{"compound": "hexagonal Y6RuTe2", "space_group": "P-62m, hexagonal", "method": "r²SCAN+rVV10", "plasma frequency ω_p [eV]": 1.69, "Fermi-surface rms average of v_F [×10⁵ m/s]": 2.02, "product of electrical resistivity ρ and carrier mean free path λ [×10⁻¹⁶ Ω m²]": 37.8, "minimum plasma frequency [eV]": 1.65, "ω_p,max [eV]": 1.77, "ρλ along the most favorable axis [×10⁻¹⁶ Ω m²]": 33.2}
{"compound": "hexagonal Zr2Co3Ru", "space_group": "P6_3/mmc, hexagonal", "method": "r2SCAN", "plasma frequency ω_p [eV]": 2.18, "Fermi-surface rms average of v_F [×10⁵ m/s]": 1.79, "product of electrical resistivity ρ and carrier mean free path λ [×10⁻¹⁶ Ω m²]": 20.3, "minimum plasma frequency [eV]": 2.16, "ω_p,max [eV]": 2.21, "ρλ along the most favorable axis [×10⁻¹⁶ Ω m²]": 19.9}
{"compound": "monoclinic ZrTi2Ni4As4", "space_group": "Pm, monoclinic", "method": "r2SCAN", "plasma frequency ω_p [eV]": 1.05, "Fermi-surface rms average of v_F [×10⁵ m/s]": 1.90, "product of electrical resistivity ρ and carrier mean free path λ [×10⁻¹⁶ Ω m²]": 89.5, "minimum plasma frequency [eV]": 0.83, "ω_p,max [eV]": 1.21, "ρλ along the most favorable axis [×10⁻¹⁶ Ω m²]": 64.1}
{"compound": "trigonal HfTi3C2S2", "space_group": "P3m1, trigonal", "method": "r2SCAN", "plasma frequency ω_p [eV]": 2.67, "Fermi-surface rms average of v_F [×10⁵ m/s]": 4.34, "product of electrical resistivity ρ and carrier mean free path λ [×10⁻¹⁶ Ω m²]": 32.7, "minimum plasma frequency [eV]": 2.18, "ω_p,max [eV]": 2.88, "ρλ along the most favorable axis [×10⁻¹⁶ Ω m²]": 28.1}
{"compound": "trigonal Mg2Zr3TiC2", "space_group": "P3m1, trigonal", "method": "r2SCAN", "plasma frequency ω_p [eV]": 3.22, "Fermi-surface rms average of v_F [×10⁵ m/s]": 3.26, "product of electrical resistivity ρ and carrier mean free path λ [×10⁻¹⁶ Ω m²]": 18.3, "minimum plasma frequency [eV]": 1.84, "ω_p,max [eV]": 3.73, "ρλ along the most favorable axis [×10⁻¹⁶ Ω m²]": 14.3}
{"compound": "tetragonal Ni4CBi2", "space_group": "I4/mmm, tetragonal", "method": "r2SCAN", "plasma frequency ω_p [eV]": 4.79, "Fermi-surface rms average of v_F [×10⁵ m/s]": 5.38, "product of electrical resistivity ρ and carrier mean free path λ [×10⁻¹⁶ Ω m²]": 11.9, "minimum plasma frequency [eV]": 4.38, "ω_p,max [eV]": 4.98, "ρλ along the most favorable axis [×10⁻¹⁶ Ω m²]": 11.0}
{"compound": "tetragonal Ba2AgAu3Bi4", "space_group": "P-4m2, tetragonal", "method": "r²SCAN+rVV10", "plasma frequency ω_p [eV]": 3.87, "Fermi-surface rms average of v_F [×10⁵ m/s]": 6.62, "product of electrical resistivity ρ and carrier mean free path λ [×10⁻¹⁶ Ω m²]": 23.9, "minimum plasma frequency [eV]": 2.08, "ω_p,max [eV]": 4.50, "ρλ along the most favorable axis [×10⁻¹⁶ Ω m²]": 18.1}
{"compound": "Mg2ZnGa5", "space_group": "Pbam", "method": "r2SCAN", "plasma frequency ω_p [eV]": 8.63, "Fermi-surface rms average of v_F [×10⁵ m/s]": 12.4, "product of electrical resistivity ρ and carrier mean free path λ [×10⁻¹⁶ Ω m²]": 8.60, "minimum plasma frequency [eV]": 8.18, "ω_p,max [eV]": 9.00, "ρλ along the most favorable axis [×10⁻¹⁶ Ω m²]": 7.89}
{"compound": "orthorhombic BaSr2Ni", "space_group": "Cmcm, orthorhombic", "method": "r²SCAN+rVV10", "plasma frequency ω_p [eV]": 1.76, "Fermi-surface rms average of v_F [×10⁵ m/s]": 3.11, "product of electrical resistivity ρ and carrier mean free path λ [×10⁻¹⁶ Ω m²]": 52.7, "minimum plasma frequency [eV]": 1.68, "ω_p,max [eV]": 1.91, "ρλ along the most favorable axis [×10⁻¹⁶ Ω m²]": 48.0}
{"compound": "Sc2IrSn", "space_group": "P4/mmm", "method": "r2SCAN", "plasma frequency ω_p [eV]": 3.94, "Fermi-surface rms average of v_F [×10⁵ m/s]": 4.52, "product of electrical resistivity ρ and carrier mean free path λ [×10⁻¹⁶ Ω m²]": 15.8, "minimum plasma frequency [eV]": 3.58, "ω_p,max [eV]": 4.58, "ρλ along the most favorable axis [×10⁻¹⁶ Ω m²]": 12.2}
{"compound": "tetragonal MnCoZn", "space_group": "I4mm, tetragonal", "method": "r2SCAN", "plasma frequency ω_p [eV]": 5.43, "Fermi-surface rms average of v_F [×10⁵ m/s]": 5.65, "product of electrical resistivity ρ and carrier mean free path λ [×10⁻¹⁶ Ω m²]": 11.3, "minimum plasma frequency [eV]": 5.38, "ω_p,max [eV]": 5.51, "ρλ along the most favorable axis [×10⁻¹⁶ Ω m²]": 10.4}
{"compound": "trigonal Li3TbBi2", "space_group": "P-3m1, trigonal", "method": "r2SCAN", "plasma frequency ω_p [eV]": 0.43, "Fermi-surface rms average of v_F [×10⁵ m/s]": 2.85, "product of electrical resistivity ρ and carrier mean free path λ [×10⁻¹⁶ Ω m²]": 830, "minimum plasma frequency [eV]": 0.34, "ω_p,max [eV]": 0.58, "ρλ along the most favorable axis [×10⁻¹⁶ Ω m²]": 556}
{"compound": "La2Zn5Al", "space_group": "Cmcm", "method": "r2SCAN", "plasma frequency ω_p [eV]": 2.68, "Fermi-surface rms average of v_F [×10⁵ m/s]": 3.34, "product of electrical resistivity ρ and carrier mean free path λ [×10⁻¹⁶ Ω m²]": 24.8, "minimum plasma frequency [eV]": 2.46, "ω_p,max [eV]": 2.91, "ρλ along the most favorable axis [×10⁻¹⁶ Ω m²]": 21.9}
{"compound": "tetragonal YHfCu2", "space_group": "P4/mmm, tetragonal", "method": "r2SCAN", "plasma frequency ω_p [eV]": 4.13, "Fermi-surface rms average of v_F [×10⁵ m/s]": 4.07, "product of electrical resistivity ρ and carrier mean free path λ [×10⁻¹⁶ Ω m²]": 12.7, "minimum plasma frequency [eV]": 2.92, "ω_p,max [eV]": 4.61, "ρλ along the most favorable axis [×10⁻¹⁶ Ω m²]": 10.3}
{"compound": "Y6Rh2Ge", "space_group": "Immm", "method": "r2SCAN", "plasma frequency ω_p [eV]": 1.83, "Fermi-surface rms average of v_F [×10⁵ m/s]": 2.48, "product of electrical resistivity ρ and carrier mean free path λ [×10⁻¹⁶ Ω m²]": 39.1, "minimum plasma frequency [eV]": 1.55, "ω_p,max [eV]": 2.07, "ρλ along the most favorable axis [×10⁻¹⁶ Ω m²]": 29.6}
{"compound": "orthorhombic Mn5Rh6Ge", "space_group": "Immm, orthorhombic", "method": "r2SCAN", "plasma frequency ω_p [eV]": 3.06, "Fermi-surface rms average of v_F [×10⁵ m/s]": 3.53, "product of electrical resistivity ρ and carrier mean free path λ [×10⁻¹⁶ Ω m²]": 20.7, "minimum plasma frequency [eV]": 1.70, "ω_p,max [eV]": 3.78, "ρλ along the most favorable axis [×10⁻¹⁶ Ω m²]": 14.9}
{"compound": "tetragonal YIr2Al9", "space_group": "I4_1/amd, tetragonal", "method": "r2SCAN", "plasma frequency ω_p [eV]": 2.28, "Fermi-surface rms average of v_F [×10⁵ m/s]": 2.97, "product of electrical resistivity ρ and carrier mean free path λ [×10⁻¹⁶ Ω m²]": 31.7, "minimum plasma frequency [eV]": 1.97, "ω_p,max [eV]": 2.81, "ρλ along the most favorable axis [×10⁻¹⁶ Ω m²]": 21.5}
{"compound": "orthorhombic Ni3Pt13", "space_group": "Amm2, orthorhombic", "method": "r2SCAN", "plasma frequency ω_p [eV]": 5.00, "Fermi-surface rms average of v_F [×10⁵ m/s]": 3.52, "product of electrical resistivity ρ and carrier mean free path λ [×10⁻¹⁶ Ω m²]": 8.37, "minimum plasma frequency [eV]": 4.77, "ω_p,max [eV]": 5.12, "ρλ along the most favorable axis [×10⁻¹⁶ Ω m²]": 7.97}
{"compound": "orthorhombic Y2Si", "space_group": "Cmcm, orthorhombic", "method": "r2SCAN", "plasma frequency ω_p [eV]": 1.73, "Fermi-surface rms average of v_F [×10⁵ m/s]": 3.37, "product of electrical resistivity ρ and carrier mean free path λ [×10⁻¹⁶ Ω m²]": 58.3, "minimum plasma frequency [eV]": 1.46, "ω_p,max [eV]": 1.97, "ρλ along the most favorable axis [×10⁻¹⁶ Ω m²]": 44.8}
{"compound": "EuCoOSe", "space_group": "P63mc", "method": "r2SCAN", "plasma frequency ω_p [eV]": 0.59, "Fermi-surface rms average of v_F [×10⁵ m/s]": 0.86, "product of electrical resistivity ρ and carrier mean free path λ [×10⁻¹⁶ Ω m²]": 163, "minimum plasma frequency [eV]": 0.55, "ω_p,max [eV]": 0.66, "ρλ along the most favorable axis [×10⁻¹⁶ Ω m²]": 155}
{"compound": "triclinic ScAu8Ga2", "space_group": "P-1, triclinic", "method": "r2SCAN", "plasma frequency ω_p [eV]": 4.33, "Fermi-surface rms average of v_F [×10⁵ m/s]": 6.47, "product of electrical resistivity ρ and carrier mean free path λ [×10⁻¹⁶ Ω m²]": 18.3, "minimum plasma frequency [eV]": 3.49, "ω_p,max [eV]": 5.03, "ρλ along the most favorable axis [×10⁻¹⁶ Ω m²]": 14.1}
{"compound": "Sr3PtIn3Ge2", "space_group": "P-62m", "method": "r2SCAN", "plasma frequency ω_p [eV]": 2.86, "Fermi-surface rms average of v_F [×10⁵ m/s]": 4.89, "product of electrical resistivity ρ and carrier mean free path λ [×10⁻¹⁶ Ω m²]": 32.4, "minimum plasma frequency [eV]": 2.47, "ω_p,max [eV]": 3.03, "ρλ along the most favorable axis [×10⁻¹⁶ Ω m²]": 29.4}
{"compound": "tetragonal ZrPd7As2", "space_group": "I4/mmm, tetragonal", "method": "r2SCAN", "plasma frequency ω_p [eV]": 3.66, "Fermi-surface rms average of v_F [×10⁵ m/s]": 4.44, "product of electrical resistivity ρ and carrier mean free path λ [×10⁻¹⁶ Ω m²]": 17.3, "minimum plasma frequency [eV]": 2.89, "ω_p,max [eV]": 3.98, "ρλ along the most favorable axis [×10⁻¹⁶ Ω m²]": 14.2}
{"compound": "tetragonal Ba2Pt4ZnGa3", "space_group": "P-4m2, tetragonal", "method": "r2SCAN", "plasma frequency ω_p [eV]": 4.66, "Fermi-surface rms average of v_F [×10⁵ m/s]": 6.36, "product of electrical resistivity ρ and carrier mean free path λ [×10⁻¹⁶ Ω m²]": 14.9, "minimum plasma frequency [eV]": 3.28, "ω_p,max [eV]": 5.22, "ρλ along the most favorable axis [×10⁻¹⁶ Ω m²]": 11.9}
{"compound": "monoclinic Cu4Zn5Si", "space_group": "C2/m, monoclinic", "method": "r2SCAN", "plasma frequency ω_p [eV]": 6.57, "Fermi-surface rms average of v_F [×10⁵ m/s]": 9.18, "product of electrical resistivity ρ and carrier mean free path λ [×10⁻¹⁶ Ω m²]": 11.1, "minimum plasma frequency [eV]": 6.05, "ω_p,max [eV]": 7.29, "ρλ along the most favorable axis [×10⁻¹⁶ Ω m²]": 9.71}
{"compound": "hexagonal NdRe2", "space_group": "P6_3/mmc, hexagonal", "method": "r2SCAN", "plasma frequency ω_p [eV]": 3.55, "Fermi-surface rms average of v_F [×10⁵ m/s]": 3.50, "product of electrical resistivity ρ and carrier mean free path λ [×10⁻¹⁶ Ω m²]": 16.1, "minimum plasma frequency [eV]": 3.48, "ω_p,max [eV]": 3.58, "ρλ along the most favorable axis [×10⁻¹⁶ Ω m²]": 15.9}
{"compound": "Sr2Rh3Pt", "space_group": "R-3m", "method": "r2SCAN", "plasma frequency ω_p [eV]": 4.42, "Fermi-surface rms average of v_F [×10⁵ m/s]": 4.29, "product of electrical resistivity ρ and carrier mean free path λ [×10⁻¹⁶ Ω m²]": 12.9, "minimum plasma frequency [eV]": 4.32, "ω_p,max [eV]": 4.46, "ρλ along the most favorable axis [×10⁻¹⁶ Ω m²]": 12.7}
{"compound": "monoclinic FeNi", "space_group": "C2/m, monoclinic", "method": "r2SCAN", "plasma frequency ω_p [eV]": 6.49, "Fermi-surface rms average of v_F [×10⁵ m/s]": 4.93, "product of electrical resistivity ρ and carrier mean free path λ [×10⁻¹⁶ Ω m²]": 7.76, "minimum plasma frequency [eV]": 6.01, "ω_p,max [eV]": 7.08, "ρλ along the most favorable axis [×10⁻¹⁶ Ω m²]": 5.87}
{"compound": "tetragonal MnFeZn", "space_group": "I4mm, tetragonal", "method": "r2SCAN", "plasma frequency ω_p [eV]": 5.79, "Fermi-surface rms average of v_F [×10⁵ m/s]": 6.34, "product of electrical resistivity ρ and carrier mean free path λ [×10⁻¹⁶ Ω m²]": 11.4, "minimum plasma frequency [eV]": 5.67, "ω_p,max [eV]": 5.85, "ρλ along the most favorable axis [×10⁻¹⁶ Ω m²]": 10.3}
{"compound": "cubic RhGaSb", "space_group": "F-43m, cubic", "method": "r2SCAN", "plasma frequency ω_p [eV]": 6.20, "Fermi-surface rms average of v_F [×10⁵ m/s]": 8.64, "product of electrical resistivity ρ and carrier mean free path λ [×10⁻¹⁶ Ω m²]": 11.6}
{"compound": "tetragonal Zr4Ni3As8", "space_group": "P-4m2, tetragonal", "method": "r2SCAN", "plasma frequency ω_p [eV]": 3.97, "Fermi-surface rms average of v_F [×10⁵ m/s]": 6.10, "product of electrical resistivity ρ and carrier mean free path λ [×10⁻¹⁶ Ω m²]": 21.0, "minimum plasma frequency [eV]": 1.96, "ω_p,max [eV]": 4.66, "ρλ along the most favorable axis [×10⁻¹⁶ Ω m²]": 15.8}
{"compound": "Sc2NiGeSi", "space_group": "C2/m", "method": "r2SCAN", "plasma frequency ω_p [eV]": 2.68, "Fermi-surface rms average of v_F [×10⁵ m/s]": 3.24, "product of electrical resistivity ρ and carrier mean free path λ [×10⁻¹⁶ Ω m²]": 23.6, "minimum plasma frequency [eV]": 2.28, "ω_p,max [eV]": 3.03, "ρλ along the most favorable axis [×10⁻¹⁶ Ω m²]": 19.1}